Computed values

ReBr2Cl2 (C2/m) / r²SCAN+rVV10 / m<sub>h</sub>* (20° from a): 2.3 m₀ / hole effective mass at 20° from the normal to the ab plane: 2.9 m₀ / m<sub>h</sub>* (∥ b): 5.0 m₀
BaCo<sub>2</sub>(P<sub>2</sub>O<sub>7</sub>)<sub>2</sub> (P-1) / r²SCAN+U / hole mass 24° off the (010) normal: 5.3 m₀ / hole mass 17° off [1−11]: 8.7 m₀ / m<sub>h</sub>* (17° from a): 17 m₀